We ran r²SCAN on Pr2Ni2Cd (P4/mbm) and found that its E_form is -0.30 eV atom⁻¹.